Calculated properties

Crystal & Space group & Case & Method & Remark & Result \\
\hline
monoclinic ZrO$_2$ & No. 14 & complex of an Y-for-Zr substitution and a Cl-for-O substitution & r2SCAN & - & metastable transition level above valence band (+4/+3) -0.32 eV; metastable transition level above valence band (+1/0) -0.04 eV \\
BN & F-43m & C on B's site next to C on B's site & HSE06 & - & metastable transition level above valence band (-1/-2) 5.11 eV; metastable transition level below conduction band (-1/-2) 0.69 eV; metastable transition level above valence band (-2/-3) 5.76 eV; metastable transition level below conduction band (-2/-3) 0.03 eV \\
alpha-quartz SiO2 & P3221 & Hf on Si's site next to interstitial Li & HSE06 & the host may rearrange around Hf_Si–Li_i(-1) & metastable transition level above valence band (0/-1) 5.98 eV; metastable transition level below conduction band (0/-1) 1.80 eV \\
alpha-Al$_2$O$_3$ & - & complex of Cu in an interstitial position and a Ga-for-Al substitution & r2SCAN & - & metastable transition level above valence band (+1/0) 5.65 eV \\
beta-Si$_3$N$_4$ & - & complex of O in an interstitial position and H in an interstitial position & PBE0 & the host may rearrange around H_i–O_i(-1) & metastable transition level above valence band (0/-1) 1.59 eV \\
zinc-blende GaP & F-43m & Zn on Ga's site next to interstitial H & r2SCAN & - & metastable transition level above valence band (-1/-2) 1.17 eV \\
monoclinic HfO2 & P21/c & Ca on Hf's site next to interstitial F & HSE06 & Ca_Hf–F_i can rearrange into a lower defect & metastable transition level above valence band (-2/-3) 1.92 eV; metastable transition level below conduction band (-2/-3) 3.77 eV \\
zinc-blende GaAs & F-43m & Se on As's site next to a vacancy of As & r2SCAN & Se_As–v_As can rearrange into a lower defect & metastable transition level above valence band (+2/+1) 0.33 eV \\